1. B2 Fe1 O6 Ti1 (P-1): r²SCAN+U unit cell volume 205.4 Å³, number of atoms in the cell 20